C14H22CuN4 (space group P-1) by rVV10 → volume of the conventional unit cell (Z = 2) 670.3 Å³, volume per atom 8.174 Å³
HfGe3O8 (space group Amm2) by PBEsol → volume of the conventional unit cell 248.7 Å³, number of atoms in the cell 24
Ti2Li2Sb2O (space group I4/mmm) by r²SCAN → volume of the conventional unit cell 250.7 Å³, number of atoms in the cell 14
UO2At (space group Cmcm) by r2SCAN+rVV10 → volume of the conventional unit cell 378.9 Å³, number of formula units Z 4, volume per atom 23.68 Å³
C11H22INO2 (space group P21) by r2SCAN+rVV10 → volume of the conventional unit cell 640.8 Å³, number of formula units Z 2
Al2GaZr (space group P4/mmm) by r²SCAN → volume of the conventional unit cell 67.84 Å³, number of formula units Z 1
In2PtLi (space group Fm-3m) by PBEsol → volume of the conventional unit cell 276.1 Å³, number of formula units Z 4
Cu3NiNaAs2 (space group R3m) by r²SCAN → volume of the conventional unit cell (hexagonal axes) 332.2 Å³, number of atoms in the cell 21